Simulation summary

GGA-PBEsol gives Sc2Mn3Fe (P63/mmc) a lowest optical-branch frequency at the BZ center (negative for an imaginary mode) of 122.4 cm^-1.

HISS predicts that B1 CdS ((110) in-plane biaxial strain of +0.5%) has a lowest optical-branch frequency at the BZ center (negative for an imaginary mode) of 115.5 cm^-1.

GGA-PBEsol gives RbBaSrO6Br (R3m) (same cell size and shape as RbBaSrO6I) a lowest optical-branch frequency at the BZ center (negative for an imaginary mode) of 28.41 cm^-1.

HSE06+D3(BJ) gives C2HgN2 (I-42d) a lowest optical-branch frequency at the BZ center (negative for an imaginary mode) of 34.82 cm^-1.